[DFT-r2SCAN] Ga4NbO8 (C2/m, No. 12): me* = 6.10 mₑ